First-principles data

| Crystal | Space group | Functional | Result |
|---|---|---|---|
| Lu2 O13 Te5 | P-1 | r²SCAN+D4 | cell volume (40 atoms) 592.4 Å³ |
| Sb1 Se2 Sn1 | P21/m | r²SCAN | cell volume 233.4 Å³; number of atoms in the cell 8 |
| W3Pb | Pmmn | r²SCAN | cell volume (80 atoms) 1573 Å³ |
| Mg30ZnNbO32 | P4/mmm | r²SCAN | cell volume 603.5 Å³; number of atoms in the cell 64 |
| Po1 Ru1 Se1 | Pca21 | optB86b-vdW | cell volume (12 atoms) 254.6 Å³; volume per atom 21.22 Å³ |
| CsUSbO6 | Imma | r²SCAN | cell volume (36 atoms) 624.2 Å³ |
| Ti2TaAlIr4Pt8 | Fmm2 | PBEsol | cell volume (Z = 4) 935.5 Å³ |
| Ho1 Ru1 Si1 | Pnma | r²SCAN | cell volume 210.8 Å³; number of atoms in the cell 12 |
| Ca7Ta16PoO48 | Cm | r²SCANh | cell volume (Z = 2) 1871 Å³ |
| Co8 In1 Zr3 | P3m1 | r²SCAN | cell volume (Z = 1) 167.2 Å³ |
| ε-InSe | - | PBE+D3(BJ) | cell volume (Z = 4) 234.6 Å³; volume per atom 29.32 Å³ |
| Pt1 Ru2 | P-6m2 | HSEsol | cell volume 81.57 Å³; number of atoms in the cell 6 |